DFT results

## C7H8N2O8 (P-1)
r2SCAN+rVV10 results
electrons per atom (filled shells, N 2p): 3.4
band centre from the valence band top (filled shells, N 2p): -3.68 eV

## La3 Mg1 O1 (Pmmm)
r2SCAN+rVV10 results
electrons per atom (filled shells, La 5d): 2.2
band centre from the Fermi level (filled shells, La 5d): -1.23 eV
electrons per atom (filled shells, La 4f): 0.1
band centre from the Fermi level (filled shells, La 4f): -1.73 eV
electrons per atom (filled shells, O 2p): 4.7
band centre from the Fermi level (filled shells, O 2p): -5.24 eV

## Ag9 La11 Rh4 (Cmmm)
r2SCAN results
electrons per atom (filled shells, La 5d): 2.2
band centre from the Fermi level (filled shells, La 5d): -1.94 eV
electrons per atom (filled shells, La 4f): 0.2
band centre from the Fermi level (filled shells, La 4f): -1.83 eV
electrons per atom (filled shells, Rh 4d): 8.4
band centre from the Fermi level (filled shells, Rh 4d): -2.42 eV

## Ga1 La2 Zn1 (Fm-3m)
r2SCAN results
electrons per atom (filled shells, Ga 4s): 1.2
band centre from the Fermi level (filled shells, Ga 4s): -5.79 eV
electrons per atom (filled shells, Ga 4p): 2.2
band centre from the Fermi level (filled shells, Ga 4p): -1.25 eV

## F1 N1 U1 (P4/nmm)
r2SCAN results
electrons per atom (filled shells, U 6d): 1.5
band centre from the valence band top (filled shells, U 6d): -4.53 eV
electrons per atom (filled shells, U 5f): 2.8
band centre from the valence band top (filled shells, U 5f): -0.96 eV
electrons per atom (filled shells, N 2p): 3.7
band centre from the valence band top (filled shells, N 2p): -3.51 eV

## Co3 Er1 P2 (Pmmn)
r2SCAN results
electrons per atom (filled shells, Er 5d): 2.4
electrons per atom (filled shells, Co 3d): 7.9
band centre from the Fermi level (filled shells, Co 3d): -2.19 eV
electrons per atom (filled shells, P 3p): 3.7
band centre from the Fermi level (filled shells, P 3p): -5.20 eV

## In1 Nb1 O5 Sr1 (C2/c)
r2SCAN results
electrons per atom (filled shells, In 5s): 0.5
band centre from the valence band top (filled shells, In 5s): -4.85 eV
electrons per atom (filled shells, In 5p): 0.7
band centre from the valence band top (filled shells, In 5p): -2.90 eV
electrons per atom (filled shells, Nb 4d): 2.5
band centre from the valence band top (filled shells, Nb 4d): -3.47 eV

## Fe1 Ga1 Rh2 (Fm-3m)
r2SCAN results
electrons per atom (filled shells, Ga 4p): 2.4
band centre from the Fermi level (filled shells, Ga 4p): -4.55 eV

## Au4 In2 Sr3 (C2/m)
r2SCAN results
electrons per atom (filled shells, Au 5d): 9.8
band centre from the Fermi level (filled shells, Au 5d): -4.60 eV
electrons per atom (filled shells, In 5s): 1.6
band centre from the Fermi level (filled shells, In 5s): -5.34 eV
electrons per atom (filled shells, In 5p): 2.6
band centre from the Fermi level (filled shells, In 5p): -2.39 eV

## K1 Nb1 O4 Tl2 (Pmn21)
r2SCAN+rVV10 results
electrons per atom (filled shells, K 3p): 5.9
band centre from the valence band top (filled shells, K 3p): -12.38 eV
electrons per atom (filled shells, Tl 6s): 1.7
band centre from the valence band top (filled shells, Tl 6s): -3.60 eV
electrons per atom (filled shells, Tl 6p): 0.7
band centre from the valence band top (filled shells, Tl 6p): -2.63 eV

## Ac1 Ni1 Zn1 (P-6m2)
r2SCAN results
electrons per atom (filled shells, Zn 3d): 9.9
band centre from the Fermi level (filled shells, Zn 3d): -7.43 eV

## Bi1 Ca2 Fe1 O6 (C2/m)
r2SCAN+U results
electrons per atom (filled shells, Bi 6s): 0.9
band centre from the valence band top (filled shells, Bi 6s): -9.36 eV
electrons per atom (filled shells, Bi 6p): 1.1
band centre from the valence band top (filled shells, Bi 6p): -4.52 eV
electrons per atom (filled shells, Fe 3d): 5.6
band centre from the valence band top (filled shells, Fe 3d): -5.80 eV

## Ag1 Mg1 Si2 Sr1 (I-4m2)
r2SCAN results
electrons per atom (filled shells, Ag 4d): 9.8
band centre from the Fermi level (filled shells, Ag 4d): -5.31 eV
electrons per atom (filled shells, Si 3p): 3.8
band centre from the Fermi level (filled shells, Si 3p): -2.64 eV

## C6H11I3N2 (P-1)
r2SCAN+rVV10 results
electrons per atom (filled shells, I 5p): 5.2
band centre from the valence band top (filled shells, I 5p): -1.23 eV

## Bi3 Pd12 Sn1 (P4/mmm)
r2SCAN results
electrons per atom (filled shells, Bi 6s): 1.7
band centre from the Fermi level (filled shells, Bi 6s): -11.54 eV
electrons per atom (filled shells, Bi 6p): 3.0
band centre from the Fermi level (filled shells, Bi 6p): -4.73 eV

## Al1 Fe1 Ni1 Ta1 (F-43m)
r2SCAN results
electrons per atom (filled shells, Al 3p): 2.6
band centre from the Fermi level (filled shells, Al 3p): -3.66 eV